Simulation summary

According to AM05, triclinic AgAl3Cu3 (space group P1, No. 1) (ordering with P1 symmetry, 42% of pairs unlike) (remark: doubtful: it includes the strain energy of another functional's geometry) has an energy relative to the P1 order with 50% unlike pairs of 1.611 meV/atom.